## ordered Sn0.5Ge0.5S0.25Se0.25Te0.5 (Pm, monoclinic), superlattice, 2/2 stacking
r2SCAN+rVV10 results
reciprocal of the direction-averaged inverse hole effective mass: 0.212 m0